Calculated properties

r²SCAN gives AuCrS2 (R3m) a sizes of spin moments (with spin-orbit coupling, Cr) of 2.74 μB. r2SCAN+rVV10 predicts that TlCeFeS3 (Cmcm) has a sizes of spin moments (with spin-orbit coupling, Ce) of 0.76 μB and a sizes of spin moments (with spin-orbit coupling, Fe) of 3.20 μB. r²SCAN gives Mg14MnSb (P-6m2) a sizes of spin moments (with spin-orbit coupling, Mn) of 4.21 μB. r2SCAN+U gives NaPb2MoF8 (P2/m) a sizes of spin moments (with spin-orbit coupling, Mo) of 1.75 μB. r²SCAN gives KAgNpS3 (Cmcm) a sizes of spin moments (with spin-orbit coupling, Np) of 2.84 μB and a net spin moment (with spin-orbit coupling) of 2.88 μB per formula unit. r²SCAN predicts that Pu2Ti2O5Se2 (I4/mmm) has a sizes of spin moments (with spin-orbit coupling, Pu) of 4.18 μB, a sizes of spin moments (with spin-orbit coupling, Ti) of 0.15 μB and a net spin moment (with spin-orbit coupling) of 9.75 μB per formula unit. r2SCAN+rVV10 gives FeThBr (P-3m1) a sizes of spin moments (with spin-orbit coupling, Fe) of 2.21 μB, a sizes of spin moments (with spin-orbit coupling, Th) of 0.33 μB and a net spin moment (with spin-orbit coupling) of 1.09 μB per formula unit. r²SCAN gives Ru7IrO16 (Immm) a sizes of spin moments (with spin-orbit coupling, Ru) of 0.69 μB, a sizes of spin moments (with spin-orbit coupling, Ir) of 0.19 μB and a net spin moment (with spin-orbit coupling) of 0.69 μB per formula unit.